DFT results

r2SCAN meta-GGA predicts that SrPbU$_{2}$O$_{8}$ (R-3m, rhombohedral) has a ⟨q$_{Bader}$⟩(Sr) of 1.64 e, a ⟨q$_{Bader}$⟩(Pb) of 1.51 e, a ⟨q$_{Bader}$⟩(U) of 2.99 e and a ⟨q$_{Bader}$⟩(O) of -1.14 e.
r2SCAN meta-GGA gives NiRhPtZn (I-4m2, tetragonal) a ⟨q$_{Bader}$⟩(Ni) of 0.35 e, a ⟨q$_{Bader}$⟩(Rh) of -0.23 e, a ⟨q$_{Bader}$⟩(Pt) of -0.70 e and a ⟨q$_{Bader}$⟩(Zn) of 0.57 e.
r2SCAN meta-GGA gives MgNi2Ga5 (Immm) a ⟨q$_{Bader}$⟩(Mg) of 1.57 e, a ⟨q$_{Bader}$⟩(Ni) of -0.92 e and a ⟨q$_{Bader}$⟩(Ga) of 0.05 e.
r2SCAN meta-GGA gives Ba$_{2}$Au$_{3}$Ge (Pmm2, orthorhombic) a ⟨q$_{Bader}$⟩(Ba) of 1.35 e, a ⟨q$_{Bader}$⟩(Au) of -0.79 e and a ⟨q$_{Bader}$⟩(Ge) of -0.35 e.